Computed values

formula  symmetry  system  theory  remark  result
tetragonal FeCaAsF  -  T = 600 K  r²SCAN  -  median group velocity of heat-carrying phonons along the direction of lowest thermal conductivity 2.0 km s⁻¹; median phonon scattering time for heat-carrying modes in the direction of poorest heat conduction 9.1 ps
InMnCa2O5  P21  -  r2SCAN+U  -  3d-projected electron count per Mn site in the occupied bands 5.0; normalized first moment of the occupied Mn 3d projected density of states about the VBM -3.23 eV; 5s-projected electron count per In site in the occupied bands 0.6; normalized first moment of the occupied In 5s projected density of states about the VBM -5.49 eV; 5p-projected electron count per In site in the occupied bands 0.7; normalized first moment of the occupied In 5p projected density of states about the VBM -3.72 eV
KSiF5  Imm2  -  r²SCAN  -  mean Bader charge on potassium atoms 0.93 e; mean Bader charge on silicon atoms 3.40 e; mean Bader charge on fluorine atoms -0.87 e
Fe4WNb  P-3m1  -  r²SCAN  -  density of states at the Fermi level 0.80 per eV per atom
VPt12Sn3  P4/mmm  -  r²SCAN  -  spontaneous magnetization 0.058 T; spin polarization ratio at the Fermi level 16 %
UAg3Ca2Se6  C2/m  -  r2SCAN+rVV10  -  4d-projected electron count per Ag site in the occupied bands 9.9; normalized first moment of the occupied Ag 4d projected density of states about the VBM -3.22 eV; 6d-projected electron count per U site in the occupied bands 2.6; 5f-projected electron count per U site in the occupied bands 2.9; normalized first moment of the occupied U 5f projected density of states about the VBM -0.85 eV; 4p-projected electron count per Se site in the occupied bands 4.8
melt-quenched amorphous La18.18Si18.18O63.64  -  H_i  HSE06  this method missed its lab check; a learned potential made the glass; only 2 of 6 sites gave a value  standard deviation of the vertical 0 → -1 trap level above the valence band edge, taken over sites 0.07 eV
Tl3SbAs2Te6  C2/m  -  SevenNet-l3i5 (machine-learned potential)  -  E_form -0.17 eV atom⁻¹
ZnMo8O10  I41md  (110) surface  r²SCAN  -  surface energy σ 1.82 J/m2
cadmium hydroxide fluoride  P212121  -  r²SCAN  -  computed smallest direct band-gap energy E_g,dir 2.66 eV
Pd7Co  I4/mmm  -  LDA  not the ground state  DOS within ~0.4 eV of E_F 1.609 states/eV per atom; largest local spin magnetic moment μ_spin 2.074 μ_B
RuMo  R-3m  -  HSE06  -  DOS within ~0.2 eV of E_F 0.697 states/eV per atom; Fermi-surface average of v_F 7.491 10⁵ m/s
AlNi3Mg2  R-3m  -  r²SCAN  -  electric field gradient V_zz at Mg -0.23 ×10²¹ V/m²; electric field gradient asymmetry η at the magnesium nucleus 0.00; Mg NQCC (absolute value) 1.11 MHz; highest ν_NQR(Mg) 0.333 MHz; electric field gradient V_zz at Ni -5.08 ×10²¹ V/m²; electric field gradient asymmetry η at the nickel nucleus 0.60
Sn2CaBaO6  P4/mmm  -  MACE-MPA-0 (machine-learned potential)  -  softest optical mode frequency at q = 0 (negative if unstable) -126.6 cm-1
K4Nb8SiO34P4  P-4m2  -  r²SCAN  -  density 3.67 g/cm^3
Ni9Mg2Pr  R-3m  -  r²SCAN  4f moments left out  volume dependence of the magnetic moment, ∂ln m/∂ln V 1.36; bulk modulus (K) 142 GPa